Computed values

## CdGa2Se2 (R-3m)
PET-OMat-S (machine-learned potential) results
E_f: -0.37 eV/atom

## AlGa2N2P (#156)
r2SCAN results
E_f: -0.65 eV/atom

## Ge2Si (P-62m)
mBEEF results
remark: doubtful: it includes the strain energy of another functional's geometry
E_f: 0.55 eV/atom

## Y2AgIn2 (C2/m)
r2SCAN results
E_f: -0.53 eV/atom